DFT results

Ti3Rh2In3 (P-62m) by DFT (r2SCAN) -> total e–ph coupling constant 0.28, relative contribution of the three lowest phonon branches to λ 13 %, superconducting T_c 0.00 K, anisotropic superconducting transition temperature 0.00 K, electronic heat capacity coefficient renormalised by electron-phonon coupling 9.5 mJ/(K² mol of formula units), density of states at the Fermi level for both spins 0.39 per eV per atom
LaAlSi2 (P-3m1) by DFT (r2SCAN) -> total e–ph coupling constant 0.39, relative contribution of the three lowest phonon branches to λ 19 %, superconducting T_c 0.28 K, anisotropic superconducting transition temperature 0.48 K, critical temperature T_c estimated with McMillan's equation 0.35 K, Tc (Allen-Dynes) 0.36 K